DFT results

crystal & space group & functional & result \\
\hline
rhombohedral Fe3IrSi4 & R3, no. 146 & r2SCAN & electric field gradient (EFG) Vzz at iron nuclei -2.43 ×10²¹ V/m²; EFG asymmetry (Fe) 0.49 \\
rhombohedral In4Y3 & R-3, no. 148 & r2SCAN & electric field gradient (EFG) Vzz at yttrium nuclei -2.55 ×10²¹ V/m²; EFG asymmetry (Y) 0.88 \\